## trigonal RuZrMo4N6 [P3m1]
MACE-MPA-0 (machine-learned potential) results
volume of the unit cell (12 atoms): 123.8 Å³

## orthorhombic Bi2O2S [Pnnm]
DFT (PBEsol) results
volume of the unit cell: 173.8 Å³
number of formula units Z: 2

## orthorhombic AgAuIn2Te4 [Fmm2]
DFT (r2SCAN) results
volume of the unit cell: 1127 Å³
number of formula units Z: 4
volume per atom: 35.21 Å³

## orthorhombic HfSb3 [Cmcm]
DFT (PBEsol) results
volume of the unit cell (Z = 4): 382.2 Å³

## La3FeO6 [Cmc21]
DFT (r2SCAN) results
volume of the unit cell (40 atoms): 634.0 Å³
volume per atom: 15.85 Å³

## LiAgGe2 [P-6m2]
DFT (r2SCAN) results
volume of the unit cell (Z = 1): 135.2 Å³

## cubic Li6OTe2 [Fm-3m]
DFT (PBEsol) results
volume of the unit cell (Z = 4): 611.7 Å³
volume per atom: 16.99 Å³

## rhombohedral Eu2Au6Al3 [R-3c]
PBE+U results
volume of the unit cell (hexagonal axes): 1380 Å³
number of atoms in the cell: 66

## tetragonal Ca2ScAg4Ge3 [P-4m2]
DFT (r2SCAN) results
volume of the unit cell (10 atoms): 211.3 Å³
volume per atom: 21.13 Å³

## rhombohedral Hf2V3Rh [R-3m]
SevenNet-l3i5 (machine-learned potential) results
volume of the unit cell (hexagonal axes): 292.3 Å³
number of atoms in the cell: 18
volume per atom: 16.24 Å³

## LiPb2SbS4 [Imma]
DFT (r2SCAN) results
volume of the unit cell: 747.8 Å³
number of atoms in the cell: 32

## orthorhombic CaEuAuN [Cmcm]
DFT (r2SCAN) results
volume of the unit cell: 325.6 Å³
number of atoms in the cell: 16